First-principles data

With MACE-MPA-0 (machine-learned potential), we obtain for KTiHf2O6 (Fm-3m) a unit cell volume of 552.7 Å³ and a number of formula units Z of 4.

With DFT (LDA), we obtain for CsRb3Pd2Bi2As2 (Amm2) a cell volume V (20 atoms) of 640.8 Å³ and a volume per atom of 32.04 Å³.

With DFT (LDA), we obtain for AgAlSeS (I2_12_12_1) a cell volume V of 346.9 Å³, a number of formula units Z of 4 and a volume per atom of 21.68 Å³.

With DFT (r2SCAN), we obtain for HfCrCN (P3m1) (remark: not the ground state) a unit cell volume (Z = 2) of 85.74 Å³.

With MACE-MPA-0 (machine-learned potential), we obtain for In3Ga2P2As3 (Cm) a conventional cell volume of 518.9 Å³ and a number of formula units Z of 2.

Calculations on Ta3N4 (Amm2) with DFT (r2SCAN) yield a volume of the conventional unit cell (Z = 2) of 145.3 Å³.

With PET-OMat-S (machine-learned potential), we obtain for La6ZnBi2 (P-62m) a conventional cell volume of 302.1 Å³ and a number of atoms in the cell of 9.

Calculations on CoCu2 (Fm-3m) with DFT-PBE yield a unit cell volume (12 atoms) of 169.2 Å³ and a volume per atom of 14.10 Å³.